Simulation summary

r²SCAN+rVV10 predicts that Al2Co2S5 (P3m1, trigonal) has a density of 3.32 g cm⁻³, an E_compound − E_competing phases of 94 meV/atom, an E_coh of 4.49 eV/atom and a density of states at the Fermi level of 0.09 per eV per atom.
HSE06+D3 gives Bi3GaTe6 (R3m) a density of 7.96 g cm⁻³ and an E_compound − E_competing phases of 55 meV/atom.
r²SCAN+rVV10 gives C14H20CaO2 (Fdd2) a density of 1.32 g cm⁻³.
r²SCAN+rVV10 predicts that V2O5 (Cm, monoclinic) has a density of 3.41 g cm⁻³, an E_compound − E_competing phases of 51 meV/atom and an E_coh of 5.87 eV/atom. Experiment gives V2O5 (orthorhombic, Pmmn) a cohesive energy of 3802 kJ/mol (atomization energy at 0 K). Experiment gives V2O5 (α, Pmmn) a density of 3.4 g/cm³.
r²SCAN gives La2SbTe (Imma, orthorhombic) a density of 6.301 g cm⁻³, a mean distance to the closest neighbouring atom of 3.242 Å, a lattice parameter a of 9.227 Å, a cell length b of 13.05 Å, a unit-cell edge length c of 9.228 Å and a Te-site bond length averaged over the 6 nearest neighbours of 3.283 Å.
r²SCAN predicts that FeRuIrGe (P21/m) has a density of 12.96 g cm⁻³, an E_compound − E_competing phases of 57 meV/atom, an E_coh of 5.68 eV/atom and a density of states at the Fermi level of 0.34 per eV per atom.
r²SCAN gives Al2Zn2Ti3 (Cmmm, orthorhombic) a density of 5.01 g cm⁻³, an E_compound − E_competing phases of 13 meV/atom, an E_coh of 3.82 eV/atom and a density of states at the Fermi level of 0.52 per eV per atom.
r²SCAN+rVV10 gives amorphous Ti-Bi-O (cation ratio Ti:Bi = 91:9) (remark: a learned potential made the glass) a density of 4.48 g cm⁻³.
r²SCAN+rVV10 predicts that Ga2GeTe (I-42d, tetragonal) has a density of 5.39 g cm⁻³, an E_compound − E_competing phases of -15 meV/atom and an E_coh of 3.38 eV/atom.
r²SCAN+U gives Ti3LaO6 (P2_1/c, monoclinic) a density of 5.20 g cm⁻³ and an E_compound − E_competing phases of 20 meV/atom.
r²SCAN gives La2SiO4 (P-1, triclinic) a density of 5.39 g cm⁻³, an E_compound − E_competing phases of 98 meV/atom and an E_coh of 6.71 eV/atom.
r²SCAN+rVV10 predicts that Co3In3P4 (P1) has a density of 6.13 g cm⁻³, an E_compound − E_competing phases of 60 meV/atom, an E_coh of 4.04 eV/atom and a density of states at the Fermi level of 0.26 per eV per atom.
r²SCAN predicts that HfGaBa2O5F (I4mm, tetragonal) has a density of 7.48 g cm⁻³, an E_compound − E_competing phases of 81 meV/atom and an E_coh of 6.07 eV/atom.
r²SCAN gives Hf2GaO4 (Cm, monoclinic) a density of 8.15 g cm⁻³, an E_compound − E_competing phases of 321 meV/atom, an E_coh of 6.78 eV/atom and a density of states at the Fermi level of 0.06 per eV per atom.
revTPSS predicts that V3Ti (P4/nmm, tetragonal) has a density of 5.94 g cm⁻³ and a density of states at the Fermi level of 1.68 per eV per atom.
r²SCAN+U gives Cu3AgNa2O6 (C2/m, monoclinic) a density of 5.43 g cm⁻³, an E_compound − E_competing phases of 33 meV/atom and a density of states at the Fermi level of 0.07 per eV per atom.
r²SCAN+rVV10 gives TmLa2Si2 (P4/mbm, tetragonal) a density of 6.36 g cm⁻³, an E_compound − E_competing phases of -8 meV/atom and a density of states at the Fermi level of 0.80 per eV per atom.
r²SCAN gives PbTb2O (P4/nmm, tetragonal) a density of 9.94 g cm⁻³, an E_compound − E_competing phases of 8 meV/atom and a density of states at the Fermi level of 0.20 per eV per atom.
r²SCAN+U gives MoMg3Cu4O8 (R-3m, rhombohedral) a density of 4.94 g cm⁻³ and an E_compound − E_competing phases of 66 meV/atom.
r²SCAN+rVV10 gives YC3N5 (P1) a density of 2.54 g cm⁻³, an E_compound − E_competing phases of 93 meV/atom, an E_coh of 6.23 eV/atom and a density of states at the Fermi level of 0.00 per eV per atom.
r²SCAN gives In5Pt2Hf4 (P2/m, monoclinic) a density of 12.03 g cm⁻³, an E_compound − E_competing phases of 45 meV/atom, an E_coh of 5.00 eV/atom and a density of states at the Fermi level of 0.40 per eV per atom.
r²SCAN+U gives ScMnCa2O6 (P2_1/c, monoclinic) a density of 4.03 g cm⁻³.
r²SCAN predicts that MoTl2O6 (I4_1/acd, tetragonal) has a density of 7.99 g cm⁻³, an E_compound − E_competing phases of 54 meV/atom and an E_coh of 4.29 eV/atom.
r²SCAN gives CdRu3W3 (P-6m2, hexagonal) a density of 14.79 g cm⁻³, an E_compound − E_competing phases of 342 meV/atom, an E_coh of 5.95 eV/atom and a density of states at the Fermi level of 0.60 per eV per atom.